KTlPb2Cl6 in R3 (+3% biaxial strain in the (10-10) plane, other dimensions held) was studied in PET-MAD-S 1.6 (machine-learned potential), where its strain energy equals 7.999 meV/atom and its avg. in-plane stress (+ = tension) equals 1.145 GPa.